Calculated properties

We ran r²SCAN on MgWRh2 in Fm-3m, No. 225 (remark: the crystal is unstable) and found that its energy released on reaction with solid magnesium is 2.22 eV per Mg atom.